First-principles data

Li2CuRhF8 (Cmmm) was studied in r2SCAN+U, where its computed Eg (direct) equals 0.45 eV.
Y4PBr6 (Pbam, orthorhombic) was studied in r2SCAN+rVV10, where its Fermi-level density of states equals 0.18 per eV per atom.
Within r2SCAN+rVV10, the (103) face of Ba7SnBi2O2 (I4/mmm, tetragonal) (half a layer of Sn termination above Ba) is found to have a surface formation energy of 0.7 J/m².
IrPtCu2Al4 (P3m1) was studied in PET-OMat-S (machine-learned potential), where its E_f equals -0.6 eV atom⁻¹.